Q: What does r2SCAN+rVV10 with HSE06 band edges give for the NiSi(111)/hexagonal MoTe2(0001) interface (remark: this method failed a lab check: a barrier's change between two metals on one substrate)?
A: The electron barrier is 0.37 eV and the hole barrier is 0.84 eV.

Task: estimate the r2SCAN+rVV10 with HSE06 band edges result for the hexagonal NbN(10-11)/MnPS3(001) interface (remark: this method failed a lab check: a barrier's change between two metals on one substrate).
Answer: electron barrier 0.861 eV and hole barrier 2.13 eV

Task: estimate the r2SCAN with HSE06 band edges result for the Ir/SiGe(110) contact.
Answer: electron barrier 0.764 eV and hole barrier 0.270 eV

Task: estimate the r2SCAN+rVV10 with HSE06 band edges result for the Pd(111)/TeO2(101) interface (remark: this method failed a lab check: a barrier's change between two metals on one substrate).
Answer: electron barrier 1.91 eV and hole barrier 2.21 eV

Q: What does r2SCAN+rVV10 with HSE06 band edges give for Fm-3m Rh(111) on Fm-3m Mg2Si(111) (remark: this method failed a lab check: a barrier's change between two metals on one substrate)?
A: The electron barrier is 0.08 eV and the hole barrier is 0.45 eV.

Task: estimate the r2SCAN+rVV10 with HSE06 band edges result for P6/mmm MgB2(10-10) on R3m RbIO3(11-20), fit 2 (remark: this method failed a lab check: a barrier's change between two metals on one substrate).
Answer: electron barrier 1.90 eV and hole barrier 1.69 eV

Q: What does r2SCAN+rVV10 with HSE06 band edges give for P42/mnm TaO2(100) on R-3m CuRhO2(11-20) (remark: this method failed a lab check: a barrier's change between two metals on one substrate)?
A: The electron barrier is 0.54 eV and the hole barrier is 1.76 eV.

Task: estimate the r2SCAN with HSE06 band edges result for the W/Ga2AsP(001) contact (remark: this method failed a lab check: a barrier's change between two contacts on one III–V crystal; this method failed a lab check: a barrier's change between two nitrides or other such compounds on Si or Ge).
Answer: electron barrier 1.11 eV and hole barrier 0.70 eV

Task: estimate the r2SCAN+rVV10 with HSE06 band edges result for WSi2N4 monolayer in contact with Ag(100) (remark: this method failed a lab check: a barrier's change between two contacts, against spectra).
Answer: electron barrier 0.642 eV and hole barrier 2.052 eV

Q: What does r2SCAN+rVV10 with HSE06 band edges give for Re(0001) in contact with GaPO4(01−12)?
A: The electron barrier is 2.94 eV.

Q: What does r2SCAN with HSE06 band edges give for PdCoO2 on Si(111) (remark: this method failed a lab check: a barrier's change between two contacts on one III–V crystal; this method failed a lab check: a barrier's change between two nitrides or other such compounds on Si or Ge)?
A: The electron barrier is -0.0530 eV and the hole barrier is 1.17 eV.

Task: estimate the r2SCAN+rVV10 with HSE06 band edges result for the MoP(10-10)/Sb2Se3(100) interface (remark: this method failed a lab check: a barrier's change between two metals on one substrate).
Answer: electron barrier 0.314 eV and hole barrier 1.03 eV

Task: estimate the r2SCAN+rVV10 with HSE06 band edges result for the YH2(111)/SrS(100) interface (remark: this method failed a lab check: a barrier's change between two metals on one substrate).
Answer: electron barrier 0.388 eV and hole barrier 3.03 eV

Q: What does r2SCAN+rVV10 with HSE06 band edges give for Nb(110) in contact with tetragonal zirconia-structured ZrO2(101)?
A: The electron barrier is 1.38 eV.

Task: estimate the r2SCAN with HSE06 band edges result for the Pd2Si/InAlP2(110) contact (remark: this method failed a lab check: a barrier's change between two contacts on one III–V crystal; this method failed a lab check: a barrier's change between two nitrides or other such compounds on Si or Ge).
Answer: electron barrier 1.15 eV

When Ni on SiC (4H) is measured, the Schottky barrier for electrons is 1.69 eV (film, epilayer doped about 2e15 cm-3, Schottky diode).
Q: What does r2SCAN+rVV10 with HSE06 band edges give for Ni(001) on SiC(110) (zinc blende structure)?
A: The electron barrier is 0.67 eV.

Q: What does r2SCAN+rVV10 with HSE06 band edges give for Re(0001) on Y2SiO5(001) (X2 oxyorthosilicate structure)?
A: The electron barrier is 2.80 eV.

Task: estimate the r2SCAN+rVV10 with HSE06 band edges result for P4/mmm TaRu(110) on R-3m Al4C3(0001) (remark: this method failed a lab check: a barrier's change between two metals on one substrate).
Answer: electron barrier 0.408 eV and hole barrier 1.73 eV

Task: estimate the r2SCAN+rVV10 with HSE06 band edges result for the YNi2(110)/HfS3(001) interface (remark: this method failed a lab check: a barrier's change between two metals on one substrate).
Answer: electron barrier 0.387 eV and hole barrier 1.55 eV

Q: What does r2SCAN with HSE06 band edges give for Ta3B4 on 3C-SiC(001) (remark: this method failed its lab check)?
A: The electron barrier is 0.71 eV and the hole barrier is 1.52 eV.

Task: estimate the r2SCAN+rVV10 with HSE06 band edges result for Pnnm NiSb2(101) on R-3m CuAlO2(01-12) (remark: this method failed a lab check: a barrier's change between two metals on one substrate).
Answer: electron barrier 2.07 eV and hole barrier 1.43 eV

Q: What does r2SCAN+rVV10 with HSE06 band edges give for TiN(001) on Sc2Si2O7(111) (thortveitite structure)?
A: The electron barrier is 1.15 eV.

Q: What does r2SCAN with HSE06 band edges give for VGe2 on ZnSe(001) (remark: this method failed its lab check)?
A: The electron barrier is 1.22 eV and the hole barrier is 1.07 eV.

Q: What does r2SCAN with HSE06 band edges give for Rh on SiGe(001)?
A: The electron barrier is 0.743 eV and the hole barrier is 0.291 eV.